First-principles data

cubic GaPdIrFe [F-43m] by DFT (PBEsol) (remark: doubtful; another spin order may be lower) => magnetic moment 3.43 μB/formula unit
tetragonal CoFeScSi2 [I-4m2] by DFT (r2SCAN) => total magnetic moment per formula unit 0.00 μB
orthorhombic Co2Pd4Si3 [Amm2] by r2SCAN+rVV10 (remark: another spin order may be lower) => total magnetic moment 2.05 μB per formula unit
tetragonal Nd3S4 [I4/mmm] by DFT (r2SCAN) (remark: 4f moments left out) => magnetic moment per formula unit 0.00 μB
monoclinic Ga3Fe14Y2C2 [C2/m] by DFT (PBE) => net magnetic moment 25.70 μB per formula unit
rhombohedral NiCu3O3 [R-3c] by DFT (r2SCAN) (remark: another spin order may be lower) => total spin moment 2.98 μB/formula unit
Fe2Co8Ni5Pd [Cm] by DFT (r2SCAN) (remark: another spin order may be lower) => total spin moment 24.17 μB per formula unit
hexagonal Ni3MnSc2 [P6_3/mmc] by DFT (r2SCAN) => net moment 3.55 μB/formula unit
cubic Ga2IrCr [Fm-3m] by PBEsol+SOC => net magnetic moment 2.93 μB per formula unit
monoclinic AuCuAs2Te2 [Cc] by DFT (r2SCAN) => magnetic moment 0.00 μB per formula unit
CsVO2Cl2 [Pnma] by r2SCAN+rVV10 => total magnetic moment 0.00 μB per formula unit
La3AlCrTe7 [P63] by DFT (r2SCAN) (remark: the magnetic order is undecided) => net moment 4.00 μB/formula unit
monoclinic GaFe2AgTe4 [C2] by DFT (PBEsol) (remark: another spin order may be lower) => net moment per formula unit 6.56 μB
rhombohedral BaSr2As2O8 [R-3m] by DFT (r2SCAN) => magnetic moment 0.00 μB per formula unit
delafossite silver ferrite [R-3m] by r2SCAN+U => net magnetic moment 0.00 μB per formula unit
Ca2BrF2 [P4/nmm] by optB86b-vdW => net magnetic moment 0.00 μB per formula unit
orthorhombic Fe4Se3F5 [Cmcm] by DFT (PBEsol) (remark: not the ground state) => magnetic moment per formula unit 14.6 μB
halite (sodium chloride) by DFT (PBE) => net moment per formula unit 0.00 μB
hexagonal CuCo6P4 [P-6m2] by DFT (r2SCAN) => total magnetic moment per formula unit 0.00 μB
iron aluminate spinel by optB86b-vdW (remark: in its own antiferromagnetic order) => total spin moment per formula unit 0.00 μB
rhombohedral Al4Ni2Mn [R-3m] by DFT (LDA) (remark: other calculations of this phase find no net moment) => total spin moment per formula unit 1.63 μB
Ta3In [P4/mmm] by DFT (PBEsol) => total spin moment 0.00 μB per formula unit
Mn4FeVO8 [C2/m] by DFT (r2SCAN) (remark: another spin order may be lower) => total spin moment 4.17 μB/formula unit
cubic scandium oxide by DFT (r2SCAN) => net moment 0.00 μB/formula unit
RbY7Te20 [C2221] by r2SCAN+rVV10 => magnetic moment 0.00 μB per formula unit
Ba2Sr3O5 [P-1] by DFT (r2SCAN) => magnetic moment 0.00 μB per formula unit
NiSn(BO3)2 [R-3] by r2SCAN+U+rVV10 (remark: the magnetic order is undecided) => total magnetic moment per formula unit 2.0 μB
orthorhombic VNbO5 [Pnma] by r2SCAN+U => magnetic moment 0.00 μB/formula unit
rhombohedral Ba2SbH [R-3m] by DFT (PBE) => magnetic moment 0.00 μB/formula unit
orthorhombic FeMnCsF6 [Imma] by DFT (r2SCAN) => net magnetic moment 0.00 μB/formula unit
triclinic strontium pyrovanadate by PBE0 => total magnetic moment 0.00 μB per formula unit
trigonal Bi2Sr2Te5 [P-3m1] by r2SCAN+rVV10 => magnetic moment per formula unit 0.00 μB